Computed values

crystal; space group; system; theory; share of κ_lat due to interband phonon tunnelling at room temperature (r2SCAN, Boltzmann equation, mass substitution on one element) [%]; relative weight of four-phonon processes in the scattering of heat-conducting phonons at room temperature after changing the mass of one atomic species (r2SCAN Boltzmann transport) [%]; mean free path Λ50 at which the normalized cumulative κ_lat reaches 0.5 (r²SCAN BTE, one element's mass modified, T = 300 K) [nm]; lattice thermal conductivity along the a axis at room temperature from the Boltzmann transport equation in r2SCAN with the atomic mass of one element changed [W/m-K]; κL along b at room temperature (r2SCAN, phonon BTE, modified mass for one element) [W/m-K]; κph ∥ c (300 K, phonon BTE, DFT-r2SCAN, modified mass for one element) [W/m-K]
tetragonal BeHgTe2; I-42d; temperature: 300, mass of: Hg, mass: 65.4; Boltzmann equation in r2SCAN, with Hg's mass set to 65.4; 3.08; 20.8; 74.1; 3.52; 3.52; 2.96
tetragonal CdBeGe2P4; I-4; temperature: 300, mass of: Cd, mass: 72.6; Boltzmann equation in r2SCAN+rVV10, with Cd's mass set to 72.6; 0.23; 7.2; 428.0; 28.70; 28.70; 25.53